- orthorhombic inverse perovskite Sr₃SiO, V_Sr: a hydrogen-like model (on r2SCAN+rVV10's band mass) (remark: a hydrogen-like estimate) acceptor level above the VBM 0.01 eV, trap depth of the deepest defect level, relative to the nearest band edge 0.02 eV
- forsterite (Mg₂SiO₄) in Pnma, Na_Mg: r2SCAN, against HSE06's band edges acceptor level above the VBM 1.76 eV, trap depth of the deepest defect level, relative to the nearest band edge 1.76 eV
- BiAsTe₃ in P2₁/m, Fe_Bi: r2SCAN+rVV10, against HSE06's band edges acceptor level above the VBM 0.50 eV, trap depth of the deepest defect level, relative to the nearest band edge 0.37 eV
- AgIn3Sb2Te2 in P-4m2, interstitial As: a hydrogen-like model (on r2SCAN+rVV10's band mass) (remark: a hydrogen-like estimate) acceptor level above the VBM 0.04 eV, trap depth of the deepest defect level, relative to the nearest band edge 0.04 eV
- 3R-MoSe₂ in R3m, vanadium substituting for molybdenum: a hydrogen-like model (on r2SCAN+rVV10's band mass) (remark: a hydrogen-like estimate) acceptor level above the VBM 0.08 eV, trap depth of the deepest defect level, relative to the nearest band edge 0.08 eV
- (COS)(CO₂)₇ in P1, N_O: r2SCAN+rVV10, against HSE06's band edges acceptor level above the VBM 4.71 eV, trap depth of the deepest defect level, relative to the nearest band edge 1.95 eV, peak position of the acceptor luminescence band 1.59 eV, classical capture barrier height in the configuration coordinate diagram 1.75 eV
- Be₂Si₂As₃P in C2, Cu_Be: r2SCAN, against HSE06's band edges acceptor level above the VBM 0.18 eV, trap depth of the deepest defect level, relative to the nearest band edge 0.18 eV